Calculations on β-TiCu4 with DFT (r2SCAN) yield a 3d-projected local density of states at the Fermi level per eV per titanium atom of 1.20 and a 3d-projected local density of states at the Fermi level per eV per copper atom of 0.099.